First-principles data

At the r²SCAN level, the point defect Hᵢ in AlReGe (P4/nmm) (remark: may include the filling of a band) shows a binding energy of one added H atom of -1.17 eV.
According to r²SCAN, the point defect Hᵢ in TaHfC (Pnma) has a binding energy of one added H atom of 0.71 eV, a volume that one added H atom takes up of 1.4 Å³ and a change of the cell's net moment with one H atom added of 0.00 μB.